DFT results

Rb2MoOCl5 (I4mm) | HSE06 | largest magnitude of the magnetisation integrated over one Mo-centred atomic sphere 0.41 μB
Si3Ge2Sn (P3m1), -2.4% uniaxial strain along [0001] | GFN1-xTB (tight binding) | total energy per atom referenced to zero strain 5.277 meV atom⁻¹ | uniaxial stress (+ tensile, − compressive) -2.839 GPa
AgPS3 (C2/m) | r²SCAN | electron effective mass along an axis tilted 19 degrees from [101] 1.1 m_0 | b-axis electron effective mass 1.1 m_0 | electron effective mass along an axis tilted 12 degrees from [10−1] 2.9 m_0
AgPtAsO6 (P-31c) | r²SCAN | average self-force constant of Ag 146 N/m | average self-force constant of Pt 711 N/m | average self-force constant of As 403 N/m | average self-force constant of O 231 N/m